HSE06 + SOC run on Ba2YCu5S6 (space group C2/m) finished: intrinsic conductivity per unit relaxation time (σ/τ) along the best-conducting principal axis at T = 900 K = 0.00016 ×10¹⁸ per Ω m s, undoped electrical conductivity over relaxation time along the second principal axis at 900 K = 5.9e-05 ×10¹⁸ per Ω m s, undoped σ/τ along the least conducting axis at 900 K = 2.4e-05 ×10¹⁸ per Ω m s